DFT results

According to r²SCAN, Cu₃Si₂ (space group R3̄m) has an imaginary dielectric function ε2 (interband only) at 0.5 eV of 113, an imaginary dielectric function ε2 (interband only) at 0.75 eV of 93, an imaginary dielectric function ε2 (interband only) at 1 eV of 61, an imaginary dielectric function ε2 (interband only) at 1.25 eV of 54, an imaginary dielectric function ε2 (interband only) at 1.5 eV of 29 and an imaginary dielectric function ε2 (interband only) at 2 eV of 23. According to r²SCAN, Zr₂PdN (space group Cmcm) has an imaginary dielectric function ε2 (interband only) at 0.5 eV of 39, an imaginary dielectric function ε2 (interband only) at 0.75 eV of 31, an imaginary dielectric function ε2 (interband only) at 1 eV of 28, an imaginary dielectric function ε2 (interband only) at 1.25 eV of 23, an imaginary dielectric function ε2 (interband only) at 1.5 eV of 21 and an imaginary dielectric function ε2 (interband only) at 2 eV of 21. At the r²SCAN level, Ca₂PdGa₇ (space group P4̄m2) shows an imaginary dielectric function ε2 (interband only) at 0.5 eV of 42, an imaginary dielectric function ε2 (interband only) at 0.75 eV of 40, an imaginary dielectric function ε2 (interband only) at 1 eV of 27, an imaginary dielectric function ε2 (interband only) at 1.25 eV of 21, an imaginary dielectric function ε2 (interband only) at 1.5 eV of 18 and an imaginary dielectric function ε2 (interband only) at 2 eV of 28. According to r²SCAN, Ti3Mn3GeSi2 (space group P-62m) has an imaginary dielectric function ε2 (interband only) at 0.5 eV of 36, an imaginary dielectric function ε2 (interband only) at 0.75 eV of 37, an imaginary dielectric function ε2 (interband only) at 1 eV of 28, an imaginary dielectric function ε2 (interband only) at 1.25 eV of 26, an imaginary dielectric function ε2 (interband only) at 1.5 eV of 26 and an imaginary dielectric function ε2 (interband only) at 2 eV of 24.